At the r²SCAN+rVV10 level, RhFeSi (space group P3̄m1) shows a net magnetic moment of 2.86 μB per formula unit.

At the PBEsol level, chromium(III) nitride (space group I4/mmm) shows a net magnetic moment of 0.00 μB per formula unit.

According to r²SCAN+U, Co4Mn11O24 (space group Pmn21) (remark: the magnetic order is undecided) has a net magnetic moment of 25.00 μB per formula unit.

At the r2SCAN level, RhMnP (space group P6̄2m) shows a net magnetic moment of 0.00 μB per formula unit.